Simulation summary

| Crystal | Symmetry | System | Method | Remark | Result |
|---|---|---|---|---|---|
| Pt$_{2}$CrV | Cmmm | - | r²SCAN | - | (ρλ)_max (worst transport axis) 14.0 ×10⁻¹⁶ Ω m² |
| Al$_{2}$AuNi$_{3}$Hf$_{2}$ | P3m1 | - | r²SCAN | - | number of 5d electrons per hafnium atom in filled states 3.1; band center ε_5d − E$_{F}$ of occupied Hf states -2.72 eV; number of 3d electrons per nickel atom in filled states 8.8; band center ε_3d − E$_{F}$ of occupied Ni states -2.23 eV; number of 5d electrons per gold atom in filled states 9.4; band center ε_5d − E$_{F}$ of occupied Au states -5.99 eV |
| Ta(110) on a Pb$_{2}$O$_{3}$(100) substrate | - | - | r2SCAN+rVV10 with HSE06 band edges | this method failed a lab check: a barrier's change between two metals on one substrate | φ$_{Bn}$ 0.73 eV; φ$_{Bp}$ 1.26 eV |
| ThGa$_{2}$Cl$_{6}$ | P2$_{1}$/c | - | r2SCAN+rVV10 | - | first-neighbor distance r(Th–Cl) 2.68 Å; first-neighbor distance r(Ga–Cl) 2.88 Å |
| MnMoAs$_{2}$(010) surface | Pmn2$_{1}$ | top layer As, then MoMn | r²SCAN | - | average surface stress (f$_{xx}$ + f$_{yy}$)/2 (positive in tension) 1.1 N/m |
| amorphous Hf77Ge9Ta9Si5 oxide | - | - | r2SCAN+rVV10 | a learned potential made the glass | ρ 8.581 g cm⁻³; Young's modulus (Y) 126.656 GPa; ⟨CN_cation⟩ 6.108; average bond length 2.062 Å; formation energy relative to the pure elements -3.442 eV/atom |
| CuPdLa$_{2}$ | Amm2 | - | r²SCAN | - | Im ε$_{inter}$ at ħω = 3 eV 11; Im ε$_{inter}$ at ħω = 5 eV 6.7 |
| NiGeS$_{3}$ | C2/m | electrons as charge carriers | r2SCAN with spin–orbit coupling | The undoped crystal's own electrons and holes change the coefficient by 10 μV/K or more up to 10¹⁸ per cm³ at 900 K, and the second set's often at heavier doping and lower temperature too. Those values hang on the gap, and on giving electrons and holes the same relaxation time. r2SCAN usually makes a gap too narrow | peak relaxation-time-normalized power factor at 300 K with S at least 100 μV K⁻¹ in absolute value 9.6 ×10¹⁰ W/(m K² s) |
| H-type La$_{2}$Si$_{2}$O$_{7}$ | P$\bar{1}$ | - | an estimate of Ce³⁺'s light (r2SCAN+U ΔSCF and a learned potential's force constants, scaled to measurement) | - | estimated Ce³⁺ 5d→4f emission energy 3.42 eV |
| (GeO$_{2}$)$_{0.198}$(Nb$_{2}$O$_{5}$)$_{0.06}$(La$_{2}$O$_{3}$)$_{0.038}$(TeO$_{2}$)$_{0.703}$ glass | - | - | r2SCAN with HSE06's shift | a learned potential made the glass | calculated Tauc optical gap 3.869 eV; index of refraction (n) for 633 nm light 2.088 |
| PtZnBa$_{3}$O$_{6}$ | R$\bar{3}$c | Zn$_{Pt}$ | r2SCAN with HSE06 band edges | further charges may be stable | trap level E$_{t}$ − E$_{v}$ (-1/-2) 1.13 eV; trap depth E$_{c}$ − E$_{t}$ (-1/-2) 3.18 eV |
| TiMg$_{3}$SrN$_{4}$ | Cm | - | r²SCAN | - | maximum squared thickness-shear coupling factor 1.1 %; highest transverse thin-film piezoelectric coefficient e$_{31}$,f 0.41 C/m²; largest piezoelectric energy harvesting (PEH) figure of merit 1.3 GPa |